r²SCAN run on Bi3O4F [R-3m, No. 166] finished: number of electrons in occupied 6s states per Bi atom = 1.8, centre of gravity of the occupied Bi 6s states with respect to the top of the valence band = -8.28 eV, number of electrons in occupied 6p states per Bi atom = 1.3, centre of gravity of the occupied Bi 6p states with respect to the top of the valence band = -3.72 eV, number of electrons in occupied 2p states per O atom = 5.0, centre of gravity of the occupied O 2p states with respect to the top of the valence band = -2.51 eV
r²SCAN run on Pr2TiO5 [Pnma], at 300 K finished: lattice thermal conductivity = 4.7 W/(m K), isotopically pure κ_ph = 4.7 W/(m K), phonon thermal conductivity for a grain size of 100 nm = 3.1 W/(m K), phonon thermal diffusivity = 2.2 mm²/s, isochoric heat capacity Cv = 2.16 MJ/(m³ K), anharmonic phonon line width in % of frequency (heat-capacity-weighted average) = 2.8
r2SCAN+SOC run on Ca2Pd6Sb3 [P31m], In substituting for Sb, 1 in 9 (remark: doubtful: it includes the strain energy of another functional's geometry) finished: substitution energy E_sub = 0.70 eV
r2SCAN+rVV10 run on hexagonal PtSb(10-10) on a cubic ZnSe(110) substrate (remark: this method failed a lab check: work of separation) finished: work of separation = 0.534 J m-2
vdW-DF-cx run on ZrLuNO2 [I212121, No. 24], under 8 GPa pressure finished: calculated minimum vertical band gap = 2.666 eV
r2SCAN+rVV10 run on thallium mercury indium iodide (TlHgInI2) [P21/m, No. 11] finished: electric field gradient V_zz at In = 3.03 ×10²¹ V/m², quadrupole asymmetry parameter for indium = 0.67, In quadrupolar coupling constant C_Q (absolute value) = 56.6 MHz, highest In NQR frequency = 9.09 MHz
HSE06 run on Pb2Cd4Se3Te3 [Cm], at 4.5 GPa finished: electron effective mass = 0.31 mₑ
r²SCAN run on Au-Rh compound AuRh [P-6m2, No. 187], using the IrRh cell parameters finished: lowest Γ-point phonon frequency excluding acoustic modes (imaginary reported as negative) = 111.7 cm^-1
r2SCAN+rVV10 run on Pb2Cd4Se5Te [P3m1, No. 156], under 0.5 GPa pressure finished: cell volume per atom = 32.1 Å³/atom
r²SCAN run on NbTlB2O6 [Pna21, No. 33] finished: heat capacity per unit mass at constant volume and 298 K = 0.390 J/(g K)
r2SCAN+rVV10 run on ReRb2Br5F [I4mm, No. 107] finished: energy above the hull (EAH) = 36 meV per atom, cohesive energy per atom = 3.45 eV atom⁻¹, ρ = 4.72 g cm⁻³, E_form (SOC) = -1.442 eV atom⁻¹
r²SCAN run on Ti-Fe-Co compound Ti2FeCo3 [P-3m1, No. 164] finished: absorption cross section per particle volume (C_abs/V) for a small sphere immersed in water, 400 to 700 nm = 8.5 μm²/μm³, absorption cross section per particle volume (C_abs/V) for a small sphere immersed in water, 700 to 1350 nm = 4.4 μm²/μm³
r2SCAN with HSE06 band edges run on Sr2PO3N [Pnma, No. 62], N-site vacancy (V_N) finished: double donor level (1+/2+) above E_v = 0.43 eV, double donor level (1+/2+) below E_c = 4.82 eV, donor level (0/1+) above E_v = 4.09 eV, donor ionization energy (0/1+) = 1.16 eV
r²SCAN run on Nd-Ga compound Nd5Ga3 [I4/mcm, No. 140], (110)-oriented surface, top layer 2 Nd, then Nd2Ga2 and, on the other side, top layer Ga, then Nd4Ga2 finished: averaged surface energy E_surf = 1.08 J m-2, mean direction-averaged surface stress (tensile positive) = 0.8 N/m
r2SCAN+rVV10 run on rhombohedral LiCoO2(10-14) on a tetragonal Ba2ZnN2(001) substrate finished: work of separation = 0.99 J m-2, shortest distance across the interface = 2.09 angstrom, interface dipole potential = 2.70 eV
r²SCAN run on La4Mg3Pd [P4/mmm] finished: DOS at E_F = 0.87 per eV per atom
r²SCAN run on manganese boride (Mn3B4) [Immm, No. 71], Ga at infinite dilution (remark: it replaces Mn) finished: enthalpy of dissolution per solute atom at saturation = 1.90 eV, volume change = 2.2 Å³ per solute atom
r²SCAN run on Fe-Co-Ir-Pt compound FeCoIrPt [P42/mmc, No. 131] finished: cell volume per atom = 13.3 Å³/atom
r²SCAN run on Os-Al compound OsAl [Pm-3m, No. 221] finished: ⟨V_Bader⟩(Os) = 22.8 Å^3, ⟨V_Bader⟩(Al) = 4.1 Å^3
r2SCAN+rVV10 and r2SCAN run on barium scandium sulfide (Ba3Sc2S6) [I4/mmm, No. 139] finished: mean longitudinal optical phonon energy = 32 meV
r²SCAN run on yttrium iridium gallium germanide (Y3IrGa3Ge2) [P-62m, No. 189] finished: nearest-neighbour bond length d(Ir–Ga) = 2.64 angstrom, nearest-neighbour bond length d(Ga–Ge) = 2.75 angstrom, nearest-neighbour bond length d(Y–Ir) = 2.87 angstrom
r²SCAN run on Mn-Fe-Ga compound MnFeGa [P4/nmm, No. 129] finished: maximum local magnetic moment = 3.52 μB, volume magnetization μ_0M = 1.72 T, abs(P(E_F)) = 2 %, energy of the lowest non-ferromagnetic order relative to the ferromagnetic state = 6 meV per magnetic atom
r2SCAN+SOC run on Ti-Ru-Ir-Al compound Ti2Ru3IrAl2 [P4/mmm, No. 123] finished: cell volume per atom = 13.9 Å³/atom
r2SCAN with HSE06 band edges run on Y3CuSiS7 [P63], Cu vacancy, in the growth that favours it most (remark: further charges may be stable) finished: ΔE_f(q = +1) with the Fermi energy at the VBM = 0.76 eV, ΔE_f(q = -1) with the Fermi energy at the VBM = 1.25 eV
HSE06+BSE run on C4H6O2 [Fdd2, No. 43], under 2 GPa pressure finished: E_b (lowest direct exciton) = 2.278 eV, BSE refractive index at 589 nm = 1.666
PBEsol run on Zn4SbPN6 [Cm, No. 8] finished: lowest Γ-point phonon frequency excluding acoustic modes (imaginary reported as negative) = 115.3 cm^-1, mean high-frequency relative permittivity = 6.534, static refractive index n(0) averaged over directions = 2.556
r²SCAN run on nickel palladium sulfide (Ni5PdS8) [F-43m, No. 216] finished: cell volume per atom = 15.5 Å³/atom
r2SCAN with spin–orbit coupling run on SnHgAg2Te2Se2 [C2, No. 5], n-type carriers (remark: The undoped crystal's own electrons and holes change the coefficient by 10 μV/K or more up to 10¹⁸ per cm³ at 300 K, up to 10¹⁹ at 600 K and up to 10¹⁹ at 900 K, and the second set's often at heavier doping and lower temperature too. Those values hang on the gap, and on giving electrons and holes the same relaxation time. r2SCAN usually makes a gap too narrow. HSE06 gives these bands a gap of 0.32 eV) finished: Seebeck coefficient at 300 K and a carrier concentration of 1e+18 cm⁻³ = -124 μV K⁻¹, Seebeck coefficient at 300 K and a carrier concentration of 1e+19 cm⁻³ = -64 μV K⁻¹, Seebeck coefficient at 300 K and a carrier concentration of 1e+20 cm⁻³ = -56 μV K⁻¹
r²SCAN run on cobalt rhodium selenide (Co2RhSe4) [P-1, No. 2] finished: elastic stiffness constant C44 = 66.7 GPa, elastic stiffness constant C55 = 53.4 GPa, elastic stiffness constant C66 = 55.0 GPa, elastic stiffness constant C14 = -6.0 GPa, elastic stiffness constant C15 = 19.0 GPa, elastic stiffness constant C16 = 0.2 GPa
r²SCAN run on Y-Pd-Sn compound Y2PdSn4 [Amm2, No. 38] finished: absorption cross section per particle volume (C_abs/V) for a small sphere immersed in water, 400 to 700 nm = 14 μm²/μm³, absorption cross section per particle volume (C_abs/V) for a small sphere immersed in water, 700 to 1350 nm = 4.9 μm²/μm³
M06 run on scandium silver chromium oxide (ScAgCr2O8) [I-4m2, No. 119], under 7.5 GPa pressure finished: calculated minimum vertical band gap = 2.467 eV
r2SCAN shifted to the HSE06 gap run on ThAu2P2 [P-3m1] finished: n(0) = 4.68, high-frequency dielectric constant ε_∞ = 21.9, real refractive index (589 nm) = 5.21, static electronic birefringence = 0.556, 589 nm birefringence = 0.384, energy at which direct absorption first reaches 1 per micrometre = 1.06 eV